{"formula": "Hf₄CoNi₃Si₄", "sg": "No. 6", "xc": "MACE-MPA-0 (machine-learned potential)", "formation energy [eV/atom]": -0.89}
{"formula": "Fr2Fe2Cl7", "sg": "Cm", "xc": "r2SCAN+U+rVV10", "volume [Å³/atom]": 35.0}
{"formula": "Sc₂IrGa", "sg": "No. 123", "xc": "r²SCAN", "resistivity times mean free path along worst axis [×10⁻¹⁶ Ω m²]": 29.5}
{"formula": "Mn₂CoGe", "sg": "No. 44", "case": "isolated P impurity", "xc": "r²SCAN", "remark": "it replaces Ge; with a chemical potential of -0.23 eV for the replaced atom", "heat of solution from its element [eV]": -0.32}
{"formula": "chalcopyrite zinc tin nitride", "case": "(211) surface", "xc": "r²SCAN", "remark": "may be polar", "surface energy [J/m2]": 1.86}
{"formula": "Sm₁₁Ni₄In₉", "sg": "No. 65", "xc": "r²SCAN", "formation energy [eV/atom]": -0.60}
{"formula": "Sc₂Cr₂Ge₂C", "sg": "No. 139", "xc": "r²SCAN", "mean Bader charge (Sc) [e]": 1.57, "mean Bader charge (Cr) [e]": 0.90, "mean Bader charge (Ge) [e]": -1.57, "mean Bader charge (C) [e]": -1.78}
{"formula": "Ag₂ZnSiSe₄", "sg": "No. 82", "xc": "r²SCAN", "mean Bader charge (Ag) [e]": 0.36, "mean Bader charge (Zn) [e]": 0.84, "mean Bader charge (Si) [e]": 2.19, "mean Bader charge (Se) [e]": -0.93}
{"formula": "ZrBr (zirconium(I) bromide)", "sg": "No. 166", "xc": "r2SCAN+rVV10", "plasma frequency [eV]": 0.52, "rms Fermi velocity [×10⁵ m/s]": 1.34, "resistivity times mean free path [×10⁻¹⁶ Ω m²]": 309, "lowest plasma frequency [eV]": 0.08, "highest plasma frequency [eV]": 0.63, "resistivity times mean free path along best axis [×10⁻¹⁶ Ω m²]": 211}
{"formula": "LiSrRuF₆", "sg": "No. 149", "xc": "r²SCAN", "nearest neighbours (Ru–F) [Å]": 2.00, "nearest neighbours (Li–F) [Å]": 2.04, "nearest neighbours (Sr–F) [Å]": 2.42}
{"formula": "C4H10Cl2N10Zn", "sg": "C2/c", "xc": "r2SCAN+rVV10 shifted to the HSE06 gap", "refractive index at long wavelengths": 1.69, "electronic permittivity": 2.85, "refractive index at 589 nm": 1.71, "birefringence at long wavelengths": 0.162, "birefringence at 589 nm": 0.173, "Abbe number": 42}
{"formula": "SrSnS2", "sg": "R-3m", "xc": "GGA-PBEsol", "formation energy [eV/atom]": -1.28}
{"formula": "SnPbGe₂", "sg": "No. 26", "xc": "OFR2", "formation energy [eV/atom]": 0.16}
{"formula": "C₂H₆N₆", "sg": "No. 14", "xc": "r2SCAN+rVV10", "electron mass (at 2° from [10−1]) [m_e]": 12, "electron mass (at 21° from the normal to the bc plane) [m_e]": 19, "electron mass (along b) [m_e]": 34}
{"formula": "TaV₂Al", "sg": "No. 123", "xc": "r²SCAN", "bulk modulus [GPa]": 146}
{"formula": "Cs₄NpCl₇", "sg": "No. 12", "xc": "r2SCAN+rVV10 shifted to the HSE06 gap", "refractive index at long wavelengths": 1.60, "electronic permittivity": 2.57, "refractive index at 589 nm": 1.62, "birefringence at long wavelengths": 0.022, "birefringence at 589 nm": 0.025, "Abbe number": 45}
{"formula": "ScZr₃Rh₁₂", "sg": "No. 123", "xc": "r²SCAN", "resistivity times mean free path along worst axis [×10⁻¹⁶ Ω m²]": 9.83}
{"formula": "KTiSnCl6", "sg": "C2/c", "xc": "r2SCAN+U+rVV10", "effective density of valence states at 300 K [per cm³]": 4e+20, "distance to the next valence band of its spin [eV]": 0.00, "distance to the valence top of the other spin [eV]": 0.76}
{"formula": "AgInS₂ (AIS)", "sg": "No. 186", "xc": "r²SCAN", "bulk modulus [GPa]": 71, "measured": "AgInS2 (chalcopyrite, I-42d): bulk modulus 54.1 GPa"}
{"formula": "CuNiCr₄Se₈", "sg": "No. 216", "case": "neutral V_Cr defect, chromium chemical potential at its upper limit", "xc": "r²SCAN", "unrelaxed formation energy [eV]": 3.93}
{"formula": "CsHgIrF₆", "sg": "No. 149", "xc": "r2SCAN shifted to the HSE06 gap with spin–orbit coupling", "refractive index at 589 nm (across c)": 2.53, "refractive index at 589 nm (along c)": 1.56}
{"formula": "GeSe₂ (germanium(IV) selenide)", "sg": "No. 152", "xc": "GGA-PBEsol", "highest zone-centre vibration of the computed cell [cm⁻¹]": 277.4}
{"formula": "NASICON-type rubidium zirconium phosphate", "case": "V_Rb defect, at the allowed chemical potentials that minimize its formation energy", "xc": "r2SCAN with HSE06 band edges", "remark": "further charges may be stable", "formation energy with Fermi level at valence band top (charge 0) [eV]": 1.41, "formation energy with Fermi level at valence band top (charge -1) [eV]": 2.61}
{"formula": "Hf4GaBi", "sg": "I422", "xc": "r²SCAN", "field gradient Vzz (Hf) [×10²¹ V/m²]": 9.83, "field gradient's asymmetry (Hf)": 0.40, "quadrupole coupling size (Hf) [MHz]": 801, "highest NQR line (Hf) [MHz]": 169, "field gradient Vzz (Ga) [×10²¹ V/m²]": 11.4, "field gradient's asymmetry (Ga)": 0.00}